Q: What does GFN1-xTB (tight binding) give for Ti4VCN4 (space group R3m)?
A: The volume of the unit cell (hexagonal axes) is 263.6 Å³, the number of atoms in the cell is 30 and the volume per atom is 8.785 Å³.

Task: estimate the r²SCAN+rVV10 result for Au3Mn2Sb3 (space group F-43m).
Answer: volume of the unit cell (Z = 12) 2151 Å³ and volume per atom 22.41 Å³

Q: What does DFT-r2SCAN give for CaAl2Te4 (space group P4/nbm)?
A: The volume of the unit cell is 448.8 Å³ and the number of atoms in the cell is 14.

Task: estimate the DFT-PBEsol result for KLiO6Ta2 (space group R32).
Answer: volume of the unit cell (hexagonal axes) 358.7 Å³ and number of formula units Z 3

Task: estimate the PET-OMAD-S (machine-learned potential) result for AsHfNb (space group P4/nmm).
Answer: volume of the unit cell 105.6 Å³, number of formula units Z 2 and volume per atom 17.60 Å³

Task: estimate the GFN1-xTB (tight binding) result for CuAu-ordered GaInP2 (space group P-4m2).
Answer: volume of the unit cell 96.26 Å³ and number of atoms in the cell 4

Q: What does PET-OMat-S (machine-learned potential) give for Pb2SnSe3 (space group Pmmn)?
A: The volume of the unit cell is 352.8 Å³, the number of formula units Z is 2 and the volume per atom is 29.40 Å³.

Q: What does MACE-MPA-0+D3(BJ) (machine-learned potential) give for alpha-BeCl2?
A: The volume of the unit cell (12 atoms) is 271.1 Å³.

Task: estimate the MACE-MPA-0 (machine-learned potential) result for Ni3PdSi2 (space group P4mm).
Answer: volume of the unit cell 72.91 Å³ and number of atoms in the cell 6

Task: estimate the r²SCAN+rVV10 result for Bi3Ir (space group Im-3).
Answer: volume of the unit cell 907.2 Å³ and number of formula units Z 8

Task: estimate the WC result for CsSnFBr2 (space group P21/m).
Answer: volume of the unit cell (10 atoms) 304.1 Å³

Q: What does PET-OMAD-S (machine-learned potential) give for Cs2MgCl4 (space group I4/mmm)?
A: The volume of the unit cell (14 atoms) is 425.4 Å³.

Task: estimate the r²SCAN+rVV10 result for O8SSc2Se2Zr4 (space group P-3m1).
Answer: volume of the unit cell 240.0 Å³ and number of formula units Z 1

Task: estimate the DFT-HSE06 result for HgS2Se2Zn3 (space group Fmm2).
Answer: volume of the unit cell 732.5 Å³ and number of formula units Z 4

Q: What does MACE-MPA-0 (machine-learned potential) give for GaInLi2O4 (space group I-4)?
A: The volume of the unit cell (16 atoms) is 197.8 Å³.

Q: What does rev-vdW-DF2 give for Pd3Si (space group Pnma)?
A: The volume of the unit cell (16 atoms) is 233.3 Å³ and the volume per atom is 14.58 Å³.

Task: estimate the MACE-MPA-0+D3(BJ) (machine-learned potential) result for Ba5CaN2Sb2 (space group I4/mmm).
Answer: volume of the unit cell (20 atoms) 615.3 Å³ and volume per atom 30.76 Å³

Q: What does DFT-r2SCAN give for Ni4Ti3Zn (space group R-3m)?
A: The volume of the unit cell (hexagonal axes) is 309.8 Å³, the number of formula units Z is 3 and the volume per atom is 12.91 Å³.

Task: estimate the DFT-r2SCAN result for Al3Nb2Pt (space group P6_3/mmc).
Answer: volume of the unit cell 187.0 Å³, number of atoms in the cell 12 and volume per atom 15.58 Å³

Task: estimate the DFT-PBEsol result for Ge2MoNi3Si2 (space group Amm2).
Answer: volume of the unit cell (16 atoms) 205.2 Å³ and volume per atom 12.82 Å³

Task: estimate the DFT-r2SCAN result for CrIn28Mg3N32 (space group P1).
Answer: volume of the unit cell 972.2 Å³ and number of atoms in the cell 64

Q: What does r²SCAN+rVV10 give for Cl6InNaPb2 (space group R3)?
A: The volume of the unit cell (hexagonal axes) is 870.9 Å³ and the number of formula units Z is 3.

Task: estimate the DFT-r2SCAN result for Si4Sn (space group R3m).
Answer: volume of the unit cell (hexagonal axes) 684.7 Å³ and number of formula units Z 6

Q: What does DFT-PBEsol give for Cu3Fe (space group P4/mmm)?
A: The volume of the unit cell (Z = 1) is 45.86 Å³.